DFT results

Calculations on Pt(111) on YF3(010) (β-YF3 structure) with r²SCAN+rVV10 with HSE06 band edges yield a Schottky barrier Φ_n of 4.64 eV.
With DFT-HSE06, we obtain for Ga substituting for Si at the PtSi(110)/Si(111) interface (1.3×10¹⁴ per cm²) (remark: an idealized interface; the same calculation in r2SCAN failed its lab check) an electron Schottky barrier height of 0.65 eV and a p-type Schottky barrier height of 0.50 eV.
Calculations on HfB2(10-11) [P6/mmm] deposited on B6As(10-11) [R-3m] with r²SCAN+rVV10 with HSE06 band edges (remark: this method failed a lab check: a barrier's change between two metals on one substrate) yield a Schottky barrier Φ_n of 1.66 eV and a Schottky barrier Φ_p of 1.73 eV.
Calculations on Cu(001)/β-gallia-type Al2O3(100) with r²SCAN+rVV10 with HSE06 band edges yield a Schottky barrier Φ_n of 2.57 eV. Experiment gives Cu on Al2O3 (amorphous) a Schottky barrier for electrons of 3.6 eV (ALD film on (100) Si, not crystallized, internal photoemission).
Calculations on As substituting for Si at the HfSi2(010)/Si(001) interface (1.69×10¹⁴ per cm²) with DFT-HSE06 (remark: an idealized interface; the same calculation in r2SCAN failed its lab check) yield an electron Schottky barrier height of 0.21 eV and a p-type Schottky barrier height of 0.95 eV.
With r²SCAN+rVV10 with HSE06 band edges, we obtain for Pm-3m Pd3Sn(100) on Pnma LaAsTe(001) (remark: this method failed a lab check: a barrier's change between two metals on one substrate) a Schottky barrier Φ_n of 0.14 eV.
Calculations on a ScSi/Si(110) stack, with Er segregated at the interface with r²SCAN with HSE06 band edges (remark: this method failed its lab check; 4f levels left out) yield a Schottky barrier Φ_n of 0.46 eV and a Schottky barrier Φ_p of 0.66 eV.
With r²SCAN+rVV10 with HSE06 band edges, we obtain for Ta(110)/α-silicon nitride-type Si3N4(0001) a Schottky barrier Φ_n of 3.32 eV.
Calculations on P4/mmm MnPd(110) on P21/m ZrS3(001) with r²SCAN+rVV10 with HSE06 band edges (remark: this method failed a lab check: a barrier's change between two metals on one substrate) yield a Schottky barrier Φ_n of 0.19 eV and a Schottky barrier Φ_p of 1.78 eV.
With r²SCAN+rVV10 with HSE06 band edges, we obtain for YZn(100) [Pm-3m] deposited on BaO(100) [Fm-3m] (remark: this method failed a lab check: a barrier's change between two metals on one substrate) a Schottky barrier Φ_n of 0.397 eV and a Schottky barrier Φ_p of 2.83 eV.
With r²SCAN+rVV10 with HSE06 band edges, we obtain for Ti3AlC2(0001) [P6_3/mmc] deposited on Ba2NF(0001) [R-3m] (remark: this method failed a lab check: a barrier's change between two metals on one substrate) a Schottky barrier Φ_n of 0.602 eV and a Schottky barrier Φ_p of 1.24 eV.
Calculations on Pnma PtSi(101) on R-3m Ba2NF(0001) with r²SCAN+rVV10 with HSE06 band edges (remark: this method failed a lab check: a barrier's change between two metals on one substrate) yield a Schottky barrier Φ_n of 1.36 eV and a Schottky barrier Φ_p of 0.48 eV.
Calculations on a Ta2Co/Cd2SeTe(001) stack with r²SCAN with HSE06 band edges (remark: this method failed its lab check) yield a Schottky barrier Φ_n of 0.19 eV and a Schottky barrier Φ_p of 0.91 eV.
Calculations on Pd(001)/CaZrO3(001) with r²SCAN+rVV10 with HSE06 band edges yield a Schottky barrier Φ_n of 2.54 eV.
With r²SCAN+rVV10 with HSE06 band edges, we obtain for Ti3Al(10-10) [P6_3/mmc] deposited on BaGeO3(001) [P2_12_12_1] (remark: this method failed a lab check: a barrier's change between two metals on one substrate) a Schottky barrier Φ_n of -0.12 eV and a Schottky barrier Φ_p of 5.63 eV.
Calculations on an a-Si0.9Hf0.1O1.45N0.36/4H-SiC gate stack with r²SCAN with hybrid band edges (remark: a learned potential made the glass; this method failed a lab check: barrier for electrons) yield a conduction band lineup (Si0.9Hf0.1O1.45N0.36 measured from 4H-SiC) of 2.881 eV.
With r²SCAN+rVV10 with HSE06 band edges, we obtain for Ta2AlC(0001) [P6_3/mmc] deposited on MoS2(0001) [P6_3/mmc] (remark: this method failed a lab check: a barrier's change between two metals on one substrate) a Schottky barrier Φ_n of 0.651 eV and a Schottky barrier Φ_p of 0.795 eV.
Calculations on Sc3Si5 on ZnSe(110) with r²SCAN with HSE06 band edges (remark: this method failed a lab check: a barrier's change between two contacts on one III–V crystal; this method failed a lab check: a barrier's change between two nitrides or other such compounds on Si or Ge) yield a Schottky barrier Φ_n of 0.78 eV and a Schottky barrier Φ_p of 1.51 eV.
With r²SCAN+rVV10 with HSE06 band edges, we obtain for PrMg(110) [Pm-3m] deposited on CrN(100) [Fm-3m] (remark: this method failed a lab check: a barrier's change between two metals on one substrate; 4f levels left out) a Schottky barrier Φ_n of 0.62 eV and a Schottky barrier Φ_p of 1.00 eV.
Calculations on YH2(110) [Fm-3m] deposited on SnWO4(010) [Pnna] with r²SCAN+rVV10 with HSE06 band edges (remark: this method failed a lab check: a barrier's change between two metals on one substrate) yield a Schottky barrier Φ_n of 0.03 eV and a Schottky barrier Φ_p of 1.75 eV.
Calculations on an YC2/6H-SiC(000-1) stack with r²SCAN with HSE06 band edges (remark: this method failed its lab check) yield a Schottky barrier Φ_n of 1.47 eV and a Schottky barrier Φ_p of 1.44 eV.
With r²SCAN+rVV10 with HSE06 band edges, we obtain for C2/c Cu6Sn5(001) on P4/mmm K2PdCl4(201) (remark: this method failed a lab check: a barrier's change between two metals on one substrate) a Schottky barrier Φ_n of 0.58 eV and a Schottky barrier Φ_p of 2.47 eV.
Calculations on TaN(10-11) [P-6m2] deposited on BaSe3(101) [P-42_1m] with r²SCAN+rVV10 with HSE06 band edges (remark: this method failed a lab check: a barrier's change between two metals on one substrate) yield a Schottky barrier Φ_n of 0.70 eV and a Schottky barrier Φ_p of 1.16 eV.
With r²SCAN+rVV10 with HSE06 band edges, we obtain for In(101)/Nb2O5(111) a Schottky barrier Φ_n of 0.46 eV.
Calculations on a Zr5Si3/GaSb(110) stack with r²SCAN with HSE06 band edges (remark: this method failed a lab check: a barrier's change between two contacts on one III–V crystal; this method failed a lab check: a barrier's change between two nitrides or other such compounds on Si or Ge) yield a Schottky barrier Φ_n of 0.22 eV and a Schottky barrier Φ_p of 0.32 eV.
Calculations on a TaN/InGaAs2(110) stack with r²SCAN with HSE06 band edges (remark: this method failed a lab check: a barrier's change between two contacts on one III–V crystal; this method failed a lab check: a barrier's change between two nitrides or other such compounds on Si or Ge) yield a Schottky barrier Φ_n of 0.09 eV and a Schottky barrier Φ_p of 0.43 eV.
With r²SCAN+rVV10 with HSE06 band edges, we obtain for 1L-h-BN on a Ta(110) electrode a Schottky barrier Φ_n of 3.117 eV and a Schottky barrier Φ_p of 2.503 eV.
Calculations on Fe(110) [Im-3m] deposited on ZnF2(100) [P4_2/mnm], fit 2 with r²SCAN+rVV10 with HSE06 band edges (remark: this method failed a lab check: a barrier's change between two metals on one substrate) yield a Schottky barrier Φ_n of 1.50 eV and a Schottky barrier Φ_p of 4.65 eV.
Calculations on 1L-WSSe (Se side down) on a Pd(111) electrode with r²SCAN+rVV10 with HSE06 band edges (remark: this method failed a lab check: a barrier's change between two contacts, against spectra) yield a Schottky barrier Φ_n of 1.266 eV and a Schottky barrier Φ_p of 0.664 eV.
With r²SCAN+rVV10 with HSE06 band edges, we obtain for AcH2(110) [Fm-3m] deposited on AlSb(110) [F-43m] (remark: this method failed a lab check: a barrier's change between two metals on one substrate) a Schottky barrier Φ_n of 0.52 eV and a Schottky barrier Φ_p of 1.04 eV.
Calculations on a V5Si3/Si(110) stack, with P segregated at the interface with r²SCAN with HSE06 band edges (remark: this method failed its lab check) yield a Schottky barrier Φ_n of 0.52 eV and a Schottky barrier Φ_p of 0.60 eV.
Calculations on 1L-WS2 on a Tl(10-10) electrode with r²SCAN+rVV10 with HSE06 band edges (remark: this method failed a lab check: a barrier's change between two contacts, against spectra) yield a Schottky barrier Φ_n of 0.328 eV and a Schottky barrier Φ_p of 1.738 eV.